{"formula": "tetragonal AlPO₄ (aluminium orthophosphate)", "sg": "No. 87", "xc": "DFT-HSE06", "calculated electronic band gap [eV]": 4.10, "experimental value": "AlPO4 (phase not stated): optical gap = 8.1 eV"}